V8Zn (I4/mmm); PET-OMat-S (machine-learned potential); unit cell volume: 244.9 Å³; number of formula units Z: 2
SnSi7 (R3); r2SCAN; unit cell volume (hexagonal axes, 24 atoms): 473.1 Å³
wurtzite GaSb (P63mc); PW91; unit cell volume (Z = 2): 121.3 Å³
Li5Mn3Fe2N5 (Pmn21); LDA; unit cell volume (Z = 2): 269.7 Å³
PoSe2 (P-1); HSE06+D3(BJ); unit cell volume (3 atoms): 81.07 Å³
TiIr2 (Fd-3m); r2SCAN+D3(BJ)-ATM; unit cell volume: 375.6 Å³; number of formula units Z: 8
zincblende GaN; HSE06; unit cell volume (Z = 4): 90.96 Å³
Y6Si3Te2S (C2/m); PBEsol; unit cell volume (Z = 2): 593.0 Å³; volume per atom: 24.71 Å³
Cu2Se (P43212); vdW-DF3-opt1; unit cell volume: 191.0 Å³; number of formula units Z: 4
MgSc2NbN4 (Cmmm); r2SCAN; unit cell volume: 174.2 Å³; number of atoms in the cell: 16; volume per atom: 10.89 Å³
Ru2CoPt4Ge2Si2 (P3m1); MACE-MPA-0 (machine-learned potential); unit cell volume: 168.4 Å³; number of formula units Z: 1
Fe2Co3Pd2 (C2/m); PBEsol; unit cell volume: 168.3 Å³; number of formula units Z: 2
InAl3 (Pmmm); PBE; unit cell volume (4 atoms): 78.42 Å³; volume per atom: 19.60 Å³
Zr2Co3Si4 (Cmce); PET-OMat-S (machine-learned potential); unit cell volume (Z = 4): 486.7 Å³
CrSeBr (Pmmn); r2SCAN+rVV10; unit cell volume (Z = 2): 141.7 Å³
diamond cubic Si; AM05; unit cell volume: 160.7 Å³; number of atoms in the cell: 8